Calculated properties

Q: What does r²SCAN give for CsCuO2 in #63?
A: The magnetic moment per formula unit is 0.00 μB.

Q: What does PBE+U give for CoSO4F in #15?
A: The total spin moment is 0.00 μB/formula unit.

Q: What does r²SCAN give for Zn3WN4 in #31?
A: The magnetic moment per formula unit is 0.00 μB.

Q: What does r²SCAN give for Co8RuS8 in #225?
A: The magnetic moment per formula unit is 0.00 μB.